beta-copper(I) iodide (P6$_3$mc) was studied in GGA-PBEsol, where its CBM effective mass equals 0.15 m0. Experimentally, CuI (γ, zincblende, F-43m) has an electron mass of 0.3 m_e.
Within r2SCAN+rVV10, ScFeRb$_2$O$_4$ (Pc) is found to have an E$_f$ of -2.35 eV/atom.
Within HSE06+D3, Pd3TeO6 (R-3m) is found to have a mean atomic volume of 13.4 Å³/atom.
GeNCl (Pmmn) was studied in r2SCAN+D4, where its net spin moment equals 0.00 μ_B/atom.